Simulation summary

With optB86b-vdW, we obtain for NbWO4 (#109) a volume of 11.5 Å³/atom.